compound	space group	theory	absorption cross section per unit volume of a small sphere in water from 400 to 700 nm [μm²/μm³]	absorption cross section per unit volume of a small sphere in water from 700 to 1350 nm [μm²/μm³]
Mg₈In₅Sn	I4̄, #82	r²SCAN	7.2	1.8
La₃Rh₄P₄	Immm, #71	r²SCAN	12	5.3
Sr₂CaYTe₄	P2/m, #10	r²SCAN+rVV10	2.1	13
Y5Sb4Te	I4/m	r²SCAN+rVV10	12	4.1
YMg₅Ag₆	P2/m, #10	r²SCAN	17	2.8
La₂Pd₄Zn₃Al	P4̄m2, #115	r²SCAN	26	4.9
La2Rh4ZnGe3	P-4m2	r²SCAN	17	6.1
Ti₃V₂B₆	Cmmm, #65	r²SCAN	11	5.5
Mg₃NiRu₂Sn₃	P6̄2m, #189	r²SCAN	15	6.7
Y₂Pd₂Pt₄P	I4/mmm, #139	r²SCAN	18	7.2
Ca2Pd3GaSi4	P-4m2	r²SCAN	24	5.9
FeCo₅	P6̄2m, #189	r²SCAN	10	4.7
Y₂Rh₅CuSi₂	P4/mbm, #127	r²SCAN	17	4.2
CaAu₉Bi₂	R3̄m, #166	r²SCAN	15	5.0
Hf₂NiZn₃	Pmm2, #25	r²SCAN	17	6.2
SrCu₂Zn₂	C2/c, #15	r²SCAN	28	3.5
Sr2ZrRh4Sb3	P-4m2	r²SCAN	16	7.4
PdAl₄Ge	I4₁/amd, #141	r²SCAN	7.6	3.2
Sr₃Pd₂Bi₃	Cmcm, #63	r²SCAN+rVV10	16	6.6
MgSc4S5	I4/m	r²SCAN	44	7.7
BaSrCa₂Ni	P4/mmm, #123	r²SCAN	38	7.5
NbV₂W₃Mo₆	Cmmm, #65	r²SCAN	10	3.8
Zr₃ZnC	Cmcm, #63	r²SCAN	18	5.8
La₃P₂S	Immm, #71	r²SCAN+rVV10	9.2	16
δ′-Ti₂N	I4₁/amd, #141	r²SCAN	16	4.7
CuNiF₂	R3̄m, #166	r²SCAN+U+rVV10	44	16
V₄MnGa	P4/mmm, #123	r²SCAN	9.4	3.7
Ni₅S₈	F4̄3m, #216	r²SCAN	20	5.2
SrAu3Ge	I4mm	r²SCAN	22	5.6
HoNiSn	Pnma, #62	r²SCAN	16	6.8
La₂InSe	Cmcm, #63	r²SCAN+rVV10	26	9.6
Y₄Au₃Sn	Pmm2, #25	r²SCAN	27	6.3